Q: What does r2SCAN+U give for CuMnO2 (space group C2/m)?
A: The Λ_50 (r2SCAN+U phonon BTE, 300 K) is 71.0 nm, the 4-phonon to total scattering rate ratio τ_4ph⁻¹/τ_tot⁻¹ for heat-carrying modes (phonon BTE, r2SCAN+U, 300 K) is 14.0 % and the proportion of r2SCAN+U κ_lat remaining with grain-boundary scattering in 50 nm grains at room temperature is 43.6 %.

Q: What does r2SCAN+rVV10 with HSE06 band edges give for the InTaO4 (010)/Ni (111) interface?
A: The Schottky barrier Φ_n is 1.88 eV.

Q: What does r2SCAN+rVV10 give for La2Br5Cl (space group Pm)?
A: The La 5d PDOS per atom integrated over occupied states is 1.6, the La 4f PDOS per atom integrated over occupied states is 0.2, the lanthanum 4f band centre (filled states only, valence band top at zero) is -1.25 eV, the Br 4p PDOS per atom integrated over occupied states is 5.4, the bromine 4p band centre (filled states only, valence band top at zero) is -1.51 eV and the Cl 3p PDOS per atom integrated over occupied states is 5.4.

Task: estimate the DFT (r2SCAN) result for Cr2Si (space group Pmmn) (no spin).
Answer: enthalpy of formation -0.06 eV atom⁻¹

Q: What does hybrid DFT (HSE06) give for nitrogen substituting for oxygen (N_O) in LuYO2(O2) (space group Cm) (site 2a at 0.59 0 0.78)?
A: The acceptor ionization energy (0/1-) is 2.68 eV and the trap depth E_c − E_t (0/1-) is 3.18 eV.

Task: estimate the r2SCAN+rVV10 result for a ScSb (100)/CdF2 (110) junction (remark: this method failed a lab check: work of separation).
Answer: work of separation 1.28 J/m2

Task: estimate the DFT (PBEsol) result for BaMgAg2V2O8 (space group P-3) (+1.5% uniaxial strain along [1-100]) (remark: without LO-TO splitting).
Answer: ω_max(Γ) 868 cm^-1

Q: What does DFT (r2SCAN) give for Cl_i migration in wurtzite aluminium nitride (space group P6_3mc) (charge state -1) (remark: r2SCAN's barrier changed by +0.32 eV from the smaller supercell to the larger, so it may not be converged in the cell's size)?
A: The ΔE_m for migration in the (0 0 1) plane is 1.12 eV and the upper-bound migration barrier for 3D percolation is 2.23 eV.

Task: estimate the r2SCAN+rVV10 result for Ama2 Sr2SnS4(100) on R-3m Sb2Te3(0001).
Answer: work of separation 0.272 J/m2, minimum interfacial distance 3.24 Å and interface dipole potential step ΔV -0.269 eV

Task: estimate the OFR2 result for MgSn5 (space group P-62m) (+2.25% uniaxial strain along [0001], other dimensions held).
Answer: calculated band gap 0.00 eV

Q: What does r2SCAN+rVV10 give for the Pb2HgCrO6 (010) surface (space group P-1) (O termination above O and CrO)?
A: The specific surface energy is 0.33 J/m2.

Task: estimate the DFT (r2SCAN) result for AcNpN3 (space group R-3c).
Answer: net magnetization 0.00 μB/atom

Task: estimate the r2SCAN+rVV10 result for SrCaS2 (space group P6_3/mmc).
Answer: minimum Ca–S interatomic distance 2.86 Å and minimum Sr–S interatomic distance 2.99 Å

Q: What does r2SCAN+rVV10 shifted to the HSE06 gap give for Cs2MgZn2S4 (space group C2/m)?
A: The n_∞ is 2.14, the electronic contribution to the dielectric constant is 4.56, the real refractive index (589 nm) is 2.21, the optical birefringence (λ → ∞) is 0.055, the birefringence Δn at 589 nm is 0.062 and the Abbe's number is 21.

Task: estimate the DFT (r2SCAN) result for Li2CuHfO4 (space group I-4m2).
Answer: magnitude of the Cu spin magnetic moment with spin-orbit coupling 0.52 μ_B

Task: estimate the r2SCAN+D3(BJ) result for In2Sb2SeSTe4 (space group Cm).
Answer: enthalpy of formation -0.37 eV atom⁻¹